DFT results

crystal & symmetry & method & remark & result \\
\hline
hexagonal TiVB$_4$ & #191 & r2SCAN meta-GGA & - & unit cell volume 48.72 Å³; number of atoms in the cell 6 \\
orthorhombic GeSb$_2$Se$_2$Te$_2$ & #44 & PET-OMAD-S (machine-learned potential) & - & volume of the conventional unit cell 398.4 Å³; number of formula units Z 2; volume per atom 28.45 Å³ \\
orthorhombic LaAsTe & #62 & r2SCANh & - & unit-cell volume (12 atoms) 345.8 Å³ \\
tetragonal Sr$_2$HfMnO$_6$ & #123 & PET-OMat-S (machine-learned potential) & not the ground state & cell volume (10 atoms) 130.6 Å³; volume per atom 13.06 Å³ \\
hexagonal VS$_2$ & #186 & r2SCAN+D3(BJ)-ATM & not the ground state; doubtful & unit cell volume 103.6 Å³; number of atoms in the cell 6 \\
monoclinic Ag$_2$P$_2$O$_7$ & #12 & r2SCAN+D4 & - & volume of the unit cell 274.8 Å³; number of atoms in the cell 22 \\
triclinic C$_{11}$H$_{10}$N$_2$O$_2$S$_2$ & #2 & r2SCAN+rVV10 & - & conventional cell volume (54 atoms) 538.9 Å³ \\
hexagonal KSr$_2$AsI$_2$ & #187 & PET-MAD-S 1.6 (machine-learned potential) & - & unit-cell volume 228.6 Å³; number of formula units Z 1 \\
N2Se3O & Cc & rev-vdW-DF2 & - & volume of the unit cell (Z = 4) 465.8 Å³ \\
FeB-type TiSi & - & r2SCAN meta-GGA & - & unit cell volume 117.9 Å³; number of formula units Z 4 \\
MgNiSi & Pnma & r2SCAN meta-GGA & - & unit cell volume 168.7 Å³; number of formula units Z 4 \\
filled skutterudite LaFe$_4$Sb$_{12}$ & - & r2SCAN meta-GGA & - & unit-cell volume (34 atoms) 772.1 Å³ \\
orthorhombic LiMnO$_2$ & #58 & r2SCAN+U+rVV10 & - & volume of the conventional unit cell 71.68 Å³; number of formula units Z 2; volume per atom 8.960 Å³ \\
rhombohedral Ba$_2$CoB$_2$O$_6$ & #166 & MACE-MPA-0 (machine-learned potential) & - & unit cell volume (hexagonal axes) 435.7 Å³; number of atoms in the cell 33 \\
tetragonal Co$_5$ZnAl$_2$B$_2$ & #127 & r2SCAN meta-GGA & - & unit cell volume 200.2 Å³; number of atoms in the cell 20 \\
tetragonal La$_2$GeSe & #123 & r2SCAN+rVV10 & - & unit cell volume 117.2 Å³; number of formula units Z 1 \\